WCo3 (P-6m2) / HSE06 (remark: doubtful: it relaxed to a cell whose proportions differ from the given one's by over 8%) / cell volume V 54.21 Å³ / number of formula units Z 1
Ge2ZrNbO6 (#123) / GGA-PBE / cell volume V (10 atoms) 135.3 Å³
LaNi4P2 (#136) / r²SCAN / cell volume V (14 atoms) 191.7 Å³
TaNbMo2S8 (#6) / GFN1-xTB (tight binding) / cell volume V (12 atoms) 198.5 Å³